Calculated properties

[DFT-r2SCAN] YAlS3 (space group Pnma), (100) surface, ending in 2 S over Y, from the bulk band edges: surface electron affinity χ = 3.7 eV
[DFT-r2SCAN] CuGaTiSe3 (space group Cmcm): absolute value of eQV_zz/h at the copper nucleus = 1.55 MHz, Cu NQR frequency ν_NQR (highest line) = 0.780 MHz, EFG tensor eigenvalue Vzz for Ti = 2.05 ×10²¹ V/m², asymmetry parameter η of the Ti EFG tensor = 0.93, absolute value of eQV_zz/h at the titanium nucleus = 12.2 MHz, Ti NQR frequency ν_NQR (highest line) = 2.38 MHz
[DFT-r2SCAN] TiIrIn (space group C2/m, no. 12) (remark: elastically unstable): 11 component of the elastic stiffness tensor in Voigt notation = 178 GPa, 12 component of the elastic stiffness tensor in Voigt notation = 76.8 GPa, 13 component of the elastic stiffness tensor in Voigt notation = 95.6 GPa, 22 component of the elastic stiffness tensor in Voigt notation = 188 GPa, 23 component of the elastic stiffness tensor in Voigt notation = 94.1 GPa, 33 component of the elastic stiffness tensor in Voigt notation = 182 GPa
[r2SCAN+rVV10 shifted to the HSE06 gap] C17H17ClN2O (space group P-1, no. 2): long-wavelength refractive index = 1.77, electronic dielectric constant = 3.15, real refractive index (589 nm) = 1.83, long-wavelength birefringence = 0.312, birefringence at 589 nm = 0.365, constringence = 19